Simulation summary

[HSE06 with spin–orbit coupling] ordered Sr0.75Ca0.25O (Pm-3m, no. 221), mobile holes (h⁺): thermopower at 600 K for a doping level of 1e+18 cm⁻³ = 820 μV/K, thermopower at 600 K for a doping level of 1e+19 cm⁻³ = 622 μV/K, thermopower at 600 K for a doping level of 1e+20 cm⁻³ = 426 μV/K, thermopower at 600 K for a doping level of 1e+21 cm⁻³ = 245 μV/K
[HSE12s] ScGe2 (Cmcm), +2% biaxial strain in the (001) plane, other dimensions held: lowest optical phonon frequency at Γ (imaginary shown as negative) = 80.69 cm^-1
[r2SCAN] Ir2ZnSi (P4/mmm) (remark: metallic, and in good metals electrons carry most of the heat): B/G = 2.44, longitudinal sound velocity vL = 4.97 km/s, transverse sound velocity = 2.56 km/s, average acoustic velocity = 2.86 km/s, θD = 359 K, minimum phonon thermal conductivity = 1.0 W/m·K
[r2SCAN] La2AgIn (Pmm2, no. 25): cell volume per atom = 28.6 Å3/atom
[r2SCAN] Na2Cu7O2(SeO3)4Cl4 (P-1): electron DOS effective mass = 9.5 m_e, effective density of states in the conduction band at room temperature = 7.4e+20 per cm³, ΔE to next CB (same spin) = 0.11 eV, energy separation to the opposite-spin conduction band minimum = 0.12 eV, mh* = 10 m_e, hole DOS mass mdh = 4.7 m_e
[r2SCAN] ErMoO4F (P21/c): electron DOS effective mass = 6.4 m_e, effective density of states in the conduction band at room temperature = 4.1e+20 per cm³, spacing of the two lowest CBs = 0.00 eV, mh* = 3.3 m_e, hole DOS mass mdh = 4.3 m_e, effective density of states for holes at room temperature = 2.2e+20 per cm³
[optB86b-vdW] Ba3In3Ge2SbO14 (P321, no. 150): calculated Eg^dir = 2.721 eV
[r2SCAN] BSb (P42/mnm, no. 136), +2.4% [110]/[001] shear strain: directional harmonic mean hole mass ⟨1/mh*⟩⁻¹ = 0.266 m_e, E_strained − E_unstrained = 2.591 meV per atom, tangential stress = 1.806 GPa
[r2SCAN+rVV10] LiPbGdSe3 (C2/m): valence-band separation Ev1 − Ev2 within the VBM spin channel = 0.01 eV
[r2SCAN+rVV10] RbInGa2Cl8 (P-3, no. 147): energy separation ΔE to the next valence band = 1.23 eV
[r2SCAN] Mn2Rh6B (Fm-3m, no. 225): largest magnetic moment from the spin density integrated over an atomic sphere = 4.06 Bohr magnetons
[r2SCAN] Mg3Pd4Ga (I4/mmm, no. 139): imaginary part of the dielectric constant due to interband transitions at 3 eV = 6.3, imaginary part of the dielectric constant due to interband transitions at 5 eV = 5.5
[r2SCAN+U] NbVF6 (P-1, no. 2): magnetization M = 0.50 μ_B/atom
[r2SCAN+rVV10 shifted to the HSE06 gap] KPrTe4 (P4/nbm, no. 125): long-wavelength refractive index = 3.00, high-frequency dielectric constant = 8.97, refractive index at 589 nm = 4.13, long-wavelength refractive-index anisotropy = 0.814, birefringence value (Δn) at λ = 589 nm = 1.962, threshold energy for direct absorption of 1 per micrometer = 1.86 eV
[r2SCAN+rVV10] IZO glass (Zn:In = 69:31) (remark: a learned potential made the glass): Cahill-Pohl lower limit to the thermal conductivity at room temperature = 0.92 W/m·K, Cahill minimum lattice thermal conductivity κ_min at high temperature = 1.0 W/m·K, longitudinal wave velocity = 5.09 km/s, shear sound velocity = 2.43 km/s
[r2SCAN with HSE06 band edges] ferroelectric BaAl2O4, magnesium on the aluminum site, Wyckoff 2b, x = 1/3, y = 2/3, z = 0.8, at the chemical potential limit most favourable to the defect: ΔEf(q = +1) with the Fermi energy at the VBM = 1.67 eV, ΔEf(q = 0) with the Fermi energy at the VBM = 1.80 eV, ΔEf(q = -1) with the Fermi energy at the VBM = 3.39 eV
[HSE06] LaBiMn2O6 (Pmc21, no. 26): calculated min. direct gap = 1.50 eV, calculated band gap with SOC = 1.45 eV
[r2SCAN with HSE06 band edges] Sr2TaN3 (C2/c, no. 15), vanadium on the tantalum site, at the defect's most favorable μ limit (remark: further charges may be stable): defect formation energy at mid-gap = 0.24 eV
[PBEsol] SrCu2O3 (Pmmn): distance from Sr to its farthest first-shell neighbor = 2.631 Å
[r2SCAN with HSE06 band edges] Al3Sn on amorphous SiO2 (remark: a learned potential made the glass; doubtful): p-type Schottky barrier = 5.12 eV
[r2SCAN+rVV10] Ag2SnTeSe2 (Cmc21, no. 36): bulk modulus K = 47 GPa
[r2SCAN+rVV10 with HSE06 band edges] tetragonal NbAs (001)/cubic C (100) interface (remark: this method failed a lab check: a barrier's change between two metals on one substrate): n-type Schottky barrier = 4.08 eV, p-type Schottky barrier = 1.22 eV
[r2SCAN] LaNi2RuGa4 (R-3m, no. 166): optical reflectivity R at 450 nm = 49 %, optical reflectivity R at 550 nm = 48 %, optical reflectivity R at 633 nm = 51 %, optical reflectivity R at 650 nm = 51 %
[r2SCAN with spin–orbit coupling] ordered Ba0.5Sr1.5Ge (Pmc21, no. 26) (remark: The undoped crystal's own electrons and holes change the coefficient by 10 μV/K or more up to 10¹⁸ per cm³ at 600 K and up to 10¹⁹ at 900 K, and the second set's often at heavier doping and lower temperature too. Those values, of which some even have their sign reversed, hang on the gap, and on giving electrons and holes the same relaxation time. r2SCAN usually makes a gap too narrow. HSE06 gives these bands a gap of 0.54 eV): undoped electrical conductivity over relaxation time along the c axis at room temperature = 0.00051 ×10¹⁸ per Ω m s, undoped electrical conductivity over relaxation time along the c axis at 600 K = 0.052 ×10¹⁸ per Ω m s, undoped electrical conductivity over relaxation time along the c axis at 900 K = 0.33 ×10¹⁸ per Ω m s
[r2SCAN+rVV10] Bi6MnTe10 (R-3m, no. 166): Curie point temperature = 4.5 K, mean-field critical temperature = 9.3 K, asymptotic Curie temperature = 9.3 K, bandwidth of spin-wave excitations = 1.4 meV
[r2SCAN] Nb2RhAu2 (Immm, no. 71) (remark: metallic, and in good metals electrons carry most of the heat): B/G = 3.86, longitudinal sound velocity vL = 4.46 km/s, transverse sound velocity = 1.96 km/s, average acoustic velocity = 2.21 km/s, θD = 258 K, minimum phonon thermal conductivity = 0.72 W/m·K
[r2SCAN] SrIr2GeSi (I4mm, no. 107): Fermi-level density of states g(EF) in the presence of SOC = 0.24 per eV per atom
[r2SCAN] GdNi2Al (Pmma): shear modulus μ = 47 GPa, tensile modulus = 123 GPa
[PBEsol] Fe3Zn3C (Pbcm): bulk modulus K = 170 GPa
[r2SCAN+rVV10] α-Ge3N4 (10-10) on top of cubic GeTe (110): work of separation W_sep = 1.65 J m⁻², shortest film–substrate distance = 1.83 Å, interface dipole barrier = 0.28 eV
[PBEsol] Ba4Hf3O10 (I4/mmm): me* = 0.49 m_e
[r2SCAN+rVV10] K2(NO3)(N3) (P-421m, no. 113): formation enthalpy = -0.71 eV per atom